DFT results

SrCaSb (I4/mmm, tetragonal), Pb substitutional on Sb, 1 in 10 / DFT (r2SCAN) / net spin magnetisation per cell: 1 Bohr magnetons / largest single-site spin moment (m_max): 0.030 Bohr magnetons
scheelite-type calcium molybdate, Ta substitutional on Ca, 1 in 4 / DFT (LDA) (remark: doubtful: the moment doesn't fit the electron count, so bands are partly filled on this k-mesh) / net spin magnetisation per cell: 2.405 Bohr magnetons / largest single-site spin moment (m_max): 0.740 Bohr magnetons
monoclinic zinc tungstate, Cu substitutional on W, 1 in 4 / DFT-PBEsol / net spin magnetisation per cell: 1 Bohr magnetons / largest single-site spin moment (m_max): 0.332 Bohr magnetons
BaCu₃O₄ (Cmmm, orthorhombic), Se substitutional on Cu (site 2 of 2), 1 in 12 / DFT (r2SCAN) / net spin magnetisation per cell: 3.001 Bohr magnetons / largest single-site spin moment (m_max): 0.592 Bohr magnetons
ordered Hf₀.₅Ti₀.₅O₂ (Pnc2, orthorhombic), neutral missing Hf atom, 24-atom cell / DFT-PBEsol (remark: doubtful) / net spin magnetisation per cell: 4 Bohr magnetons / largest single-site spin moment (m_max): 0.580 Bohr magnetons
ZrSn₃S₈ (P3m1, trigonal), As substitutional on S (site 4 of 8), 1 in 24 / r2SCAN+rVV10 / net spin magnetisation per cell: 1 Bohr magnetons / largest single-site spin moment (m_max): 0.324 Bohr magnetons
ordered In₀.₃₇₅Ga₀.₅Al₀.₁₂₅N (R3m, rhombohedral), Hg substitutional on In (site 2 of 3), 1 in 9 / DFT (r2SCAN) (remark: doubtful) / net spin magnetisation per cell: 0.120 Bohr magnetons / largest single-site spin moment (m_max): 0.038 Bohr magnetons
AgCd₂AlS₄ (I4̄2m, tetragonal), Hg substitutional on Al, 1 in 4 / r2SCAN+D3(BJ)-ATM (remark: doubtful: the moment doesn't fit the electron count, so bands are partly filled on this k-mesh) / net spin magnetisation per cell: 0.717 Bohr magnetons / largest single-site spin moment (m_max): 0.083 Bohr magnetons
wurtz-stannite Ag₂CdSiS₄, As substitutional on S (site 1 of 3), 1 in 16 / DFT (r2SCAN) / net spin magnetisation per cell: 1 Bohr magnetons / largest single-site spin moment (m_max): 0.290 Bohr magnetons
K₂CaCdSb₂ (P4̄m2, tetragonal), Bi substitutional on Cd, 1 in 4 / vdW-DF-cx (remark: doubtful: the moment doesn't fit the electron count, so bands are partly filled on this k-mesh) / net spin magnetisation per cell: 0.704 Bohr magnetons / largest single-site spin moment (m_max): 0.231 Bohr magnetons
zinc thiogallate (P4̄2m, tetragonal), Au substitutional on Zn, 1 in 4 / r2SCAN+D3(BJ) / net spin magnetisation per cell: 1 Bohr magnetons / largest single-site spin moment (m_max): 0.210 Bohr magnetons
2H-barium nickelate (P6₃/mmc, hexagonal), Fe substitutional on Ni, 1 in 6 / DFT (r2SCAN) / net spin magnetisation per cell: 2 Bohr magnetons / largest single-site spin moment (m_max): 1.868 Bohr magnetons
AgNCO (Cmcm, orthorhombic), Si substitutional on O, 12.5% Si / DFT (r2SCAN) / net spin magnetisation per cell: 2 Bohr magnetons / largest single-site spin moment (m_max): 0.168 Bohr magnetons
CoNi₂Zn (I4/mmm, tetragonal), Pt substitutional on Co, 1 in 8 / DFT-PBEsol (remark: doubtful) / net spin magnetisation per cell: 17.31 Bohr magnetons
H₃Sn₂PCO₃Cl₂ (P1̄, triclinic), Ge substitutional on P, 1 in 4 / optB88-vdW / net spin magnetisation per cell: 1 Bohr magnetons / largest single-site spin moment (m_max): 0.362 Bohr magnetons
BeHgZnS3 (Imm2), P substituting for S (next to 2 Be), 1 in 15 / DFT-PBEsol / net spin magnetisation per cell: 0.926 Bohr magnetons / largest single-site spin moment (m_max): 0.168 Bohr magnetons
In2GaP3 (Pmm2), neutral In vacancy (site 1 of 3), 24-atom cell / WC (remark: doubtful) / net spin magnetisation per cell: 0.006 Bohr magnetons / largest single-site spin moment (m_max): 0.001 Bohr magnetons
orthorhombic silicon diselenide (Ibam, orthorhombic), Li substitutional on Si, 1 in 12 / r2SCAN+D3(BJ) / net spin magnetisation per cell: 3 Bohr magnetons / largest single-site spin moment (m_max): 0.311 Bohr magnetons
ordered In₀.₃₇₅Ga₀.₃₇₅Al₀.₂₅N (Pm, monoclinic), neutral missing N atom (site 8 of 8), 32-atom cell / r2SCAN+D3(BJ)-ATM (remark: doubtful) / net spin magnetisation per cell: 0.250 Bohr magnetons / largest single-site spin moment (m_max): 0.019 Bohr magnetons
ilmenite-type calcium tin oxide, Ir substitutional on Sn, 1 in 8 / HLE17 / net spin magnetisation per cell: 1 Bohr magnetons / largest single-site spin moment (m_max): 0.658 Bohr magnetons
In₇N₂PAs₄ (Imm2, orthorhombic), neutral missing In atom (site 5 of 7), 28-atom cell / DFT (LDA) (remark: doubtful) / net spin magnetisation per cell: 0.362 Bohr magnetons / largest single-site spin moment (m_max): 0.069 Bohr magnetons
Ga4Se3S (P-6m2), Cd substituting for Ga (site 2 of 4), 3.12% Cd / r2SCAN+D3(BJ) (remark: doubtful) / net spin magnetisation per cell: 0.125 Bohr magnetons / largest single-site spin moment (m_max): 0.015 Bohr magnetons
Cr₄GeSe₈ (R3̄m, rhombohedral), Pb substitutional on Cr (site 2 of 2), 1 in 8 / HSE12s / net spin magnetisation per cell: 18.05 Bohr magnetons / largest single-site spin moment (m_max): 3.321 Bohr magnetons
CaCl2 (Pbcn), Bi substituting for Ca, 1 in 8 / LMBJ / net spin magnetisation per cell: 1 Bohr magnetons / largest single-site spin moment (m_max): 0.529 Bohr magnetons